Simulation summary

Al₄IrYSi₂ [P4/mmm, No. 123] / r²SCAN / energy above the convex hull: 26 meV per atom / cohesive energy (E_coh): 4.98 eV per atom / DOS at E_F: 0.27 per eV per atom / Sommerfeld constant without mass enhancement: 5.12 mJ/(mol K²) / mass density: 5.23 g/cm^3 / heat of formation with spin-orbit effects included: -0.609 eV per atom
NaTcH2Cl8 [C2/m] / r²SCAN+rVV10 / energy above the convex hull: 34 meV per atom / cohesive energy (E_coh): 2.91 eV per atom / DOS at E_F: 0.31 per eV per atom / Sommerfeld constant without mass enhancement: 8.8 mJ/(mol K²) / mass density: 2.53 g/cm^3
Mg6CdIn [P-6m2] / r²SCAN / energy above the convex hull: 0.0 meV per atom / cohesive energy (E_coh): 1.81 eV per atom / DOS at E_F: 0.34 per eV per atom / Sommerfeld constant without mass enhancement: 6.48 mJ/(mol K²) / mass density: 3.55 g/cm^3
Pt₂NiFe₃ [C2/m, No. 12] / r²SCAN / energy above the convex hull: 82 meV per atom / cohesive energy (E_coh): 5.20 eV per atom / DOS at E_F: 0.55 per eV per atom / Sommerfeld constant without mass enhancement: 7.74 mJ/(mol K²) / mass density: 12.95 g/cm^3 / heat of formation with spin-orbit effects included: -0.189 eV per atom
Sn3Sb2Se [P21/c] / r²SCAN+rVV10 / energy above the convex hull: 35 meV per atom / cohesive energy (E_coh): 3.25 eV per atom / DOS at E_F: 0.44 per eV per atom / Sommerfeld constant without mass enhancement: 6.18 mJ/(mol K²) / mass density: 6.71 g/cm^3 / heat of formation with spin-orbit effects included: -0.130 eV per atom
Sc4RuAu3 [P4/mmm] / r²SCAN / energy above the convex hull: 8 meV per atom / cohesive energy (E_coh): 4.91 eV per atom / DOS at E_F: 0.56 per eV per atom / Sommerfeld constant without mass enhancement: 10.56 mJ/(mol K²) / mass density: 9.76 g/cm^3 / heat of formation with spin-orbit effects included: -0.848 eV per atom
CsBr (caesium bromide) [R3m, No. 160] / PET-OMAD-S (machine-learned potential) / minimum optical phonon frequency ω_min at the Γ point (imaginary modes negative): 42.48 1/cm / average linear CTE at 300 K: 32.69 ppm/K / α_⊥c(300 K): 85.47 ppm/K / linear thermal expansion coefficient parallel to the c axis at 300 K: -72.88 ppm/K / mode-averaged Grüneisen parameter at T = 300 K: 1.327 / isobaric heat capacity at 300 K: 51.46 J/(mol K); vs experiment: CsBr (Pm-3m): linear thermal expansion coefficient 47.9 10⁻⁶/K (293 to 323 K), linear thermal expansion coefficient 47 10⁻⁶/K (300 K), Grüneisen parameter 1.93 (expansion); CsBr (cubic, Pm-3m): heat capacity 51.76 J/(mol K)
α-antimony tritelluride (Sb2Te3) / r²SCAN+rVV10 / Cp at 300 K: 124.5 J/(mol K) / mass-specific heat capacity at 300 K: 0.199 J/g·K; vs experiment: heat capacity 128.8 J/(mol K) (298 K)
Pd₂SrAs [Pnma, No. 62] / r²SCAN / energy above the convex hull: 62 meV per atom / cohesive energy (E_coh): 4.04 eV per atom / DOS at E_F: 0.45 per eV per atom / Sommerfeld constant without mass enhancement: 4.24 mJ/(mol K²) / mass density: 7.79 g/cm^3
Ag₂Pd₅ (001) [C2/c, No. 15], slab thickness = 3.6 Å / PBEsol+DMFT / coefficient of the T-linear term in the electronic heat capacity: 24.626 mJ/(mol K²)
Co₂NbSi [Fm3̄m, No. 225] / PBEsol+DMFT / coefficient of the T-linear term in the electronic heat capacity: 26.724 mJ/(mol K²)
Ir₉La₂B₆ [P6/mmm, No. 191] / r²SCAN / energy above the convex hull: 0.0 meV per atom / cohesive energy (E_coh): 7.08 eV per atom / DOS at E_F: 0.22 per eV per atom / Sommerfeld constant without mass enhancement: 8.7 mJ/(mol K²) / mass density: 14.29 g/cm^3 / heat of formation with spin-orbit effects included: -0.640 eV per atom
Fe₅C₂ [C2/c, No. 15] / PBEsol+DMFT / coefficient of the T-linear term in the electronic heat capacity: 56.770 mJ/(mol K²)
V3Zn6Al2Ga [C2/m], -2.25% biaxial strain in the (001) plane / PBEsol+DMFT / coefficient of the T-linear term in the electronic heat capacity: 13.06 mJ/(mol K²)
Rb₂ZrI₆O₁₈ [R3̄, No. 148] / r²SCAN / heat capacity at constant volume (50 K): 157 J/(mol K) / heat capacity at constant volume (100 K): 294 J/(mol K) / heat capacity at constant volume (200 K): 448 J/(mol K) / heat capacity at constant volume (298 K): 529 J/(mol K) / heat capacity at constant volume (600 K): 624 J/(mol K) / heat capacity at constant volume (1000 K): 653 J/(mol K)
AuBa₂O₂F [R3̄m, No. 166] / PBEsol / minimum optical phonon frequency ω_min at the Γ point (imaginary modes negative): 45.38 1/cm / average electronic part of the relative permittivity: 3.758 / average linear CTE at 300 K: 18.83 ppm/K / mode-averaged Grüneisen parameter at T = 300 K: 1.420 / isobaric heat capacity at 300 K: 137.64 J/(mol K) / entropy at 298.15 K: 222.66 J/(mol K)
LiNaS [P4/nmm, No. 129] / PET-OMAD-S (machine-learned potential) / minimum optical phonon frequency ω_min at the Γ point (imaginary modes negative): 138.7 1/cm / average linear CTE at 300 K: 29.41 ppm/K / α_⊥c(300 K): 23.04 ppm/K / linear thermal expansion coefficient parallel to the c axis at 300 K: 42.15 ppm/K / mode-averaged Grüneisen parameter at T = 300 K: 1.493 / isobaric heat capacity at 300 K: 68.88 J/(mol K)
Cd₂Ta₂O₇ (cadmium pyrotantalate) [Fd3̄m, No. 227] / r²SCAN, harmonic, at constant volume / harmonic heat capacity C_V at 298 K (r2SCAN): 219 J/(mol K)
RhAl (rhodium aluminide) [R3̄m, No. 166] / PBEsol+DMFT / coefficient of the T-linear term in the electronic heat capacity: 1.180 mJ/(mol K²)
Gd₄GeO₈ [Pnma, No. 62] / r²SCAN / phonon entropy at 50 K: 25 J/(mol K) / phonon entropy at 100 K: 82 J/(mol K) / phonon entropy at 200 K: 196 J/(mol K) / phonon entropy at 298 K: 290 J/(mol K) / phonon entropy at 600 K: 489 J/(mol K) / phonon entropy at 1000 K: 649 J/(mol K)
W₃Ti [P4/mmm, No. 123] / PBEsol+DMFT / coefficient of the T-linear term in the electronic heat capacity: 8.440 mJ/(mol K²)
Zn₃Rh₄Zr [P4/mmm, No. 123] / r²SCAN / energy above the convex hull: 0.0 meV per atom / cohesive energy (E_coh): 4.66 eV per atom / DOS at E_F: 0.34 per eV per atom / Sommerfeld constant without mass enhancement: 6.40 mJ/(mol K²) / mass density: 10.17 g/cm^3
Hf₀.₉₃Zr₀.₀₇O₂ glass / r²SCAN+rVV10 (remark: a learned potential made the glass) / S_vib at T = 300 K: 2.43 k_B per atom / vibrational zero-point energy: 67.6 meV per atom
Ga₂Co₂Sr [I4/mmm, No. 139] / PBEsol+DMFT / coefficient of the T-linear term in the electronic heat capacity: 3.095 mJ/(mol K²)